Computed values

[r²SCAN] cubic Ba2DySbO6 (Fm-3m), neutral O vacancy (remark: 4f moments left out): change in net spin moment caused by a single vacancy = 0.00 Bohr magnetons
[r²SCAN] monoclinic HfZr2N2 (C2/m), neutral N vacancy: change in net spin moment caused by a single vacancy = 0.00 Bohr magnetons
[r2SCAN+rVV10] monoclinic NaBiTeS (P21/m), neutral Te vacancy: change in net spin moment caused by a single vacancy = 0.00 Bohr magnetons